the Ti-Fe-Al compound Ti2FeAl3 (R-3m) was studied in EAM (force field) (remark: doubtful: it relaxed to a cell whose proportions differ from the given one's by over 8%), where its maximum zone-centre phonon frequency ω_max of the modelled cell equals 446.4 cm⁻¹.

Within MACE-MPA-0 (machine-learned potential), the Sc-Co-Cu-Au compound Sc2Co3Cu3Au (Cm) is found to have a maximum zone-centre phonon frequency ω_max of the modelled cell of 247.2 cm⁻¹.

Within PET-OMat-S (machine-learned potential), KNaCd2As2 (potassium sodium cadmium arsenide) (P4mm) is found to have a maximum zone-centre phonon frequency ω_max of the modelled cell of 164.2 cm⁻¹.

HfTi2FeOs2Al6 (Imm2) was studied in r2SCAN meta-GGA, where its maximum zone-centre phonon frequency ω_max of the modelled cell equals 414.8 cm⁻¹ and its mixing enthalpy with respect to Imm2 HfTi2Os3Al6 and Imm2 HfTi2Fe3Al6 equals -8.058 meV per atom.

Within r2SCAN meta-GGA, SnGe5N8 (Pm) is found to have a maximum zone-centre phonon frequency ω_max of the modelled cell of 948.1 cm⁻¹.

Mg2Zn2SeS3 (C2) was studied in r2SCAN meta-GGA, where its maximum zone-centre phonon frequency ω_max of the modelled cell equals 349.6 cm⁻¹ and its mixing enthalpy with respect to I-42d MgZnSe2 and I-42d MgZnS2 equals 4.578 meV per atom.

Within PET-MAD-S 1.6 (machine-learned potential), HfMoN2 (hafnium molybdenum nitride) (P-6m2) is found to have a maximum zone-centre phonon frequency ω_max of the modelled cell of 520.6 cm⁻¹.

In2Ga2P2SbAs (P2) was studied in r2SCAN meta-GGA, where its maximum zone-centre phonon frequency ω_max of the modelled cell equals 312.3 cm⁻¹ and its mixing enthalpy with respect to P2221 InGaPAs and P2221 InGaPSb equals 10.47 meV per atom.